DFT results

With r2SCAN+U+rVV10, we obtain for RbKMn2Br6 (C2/c) a mean atomic volume of 34.9 Å³ per atom.
With r²SCAN, we obtain for a Sc3LiO4(100) slab (Pm-3m) a surface formation energy of 1.16 J/m2.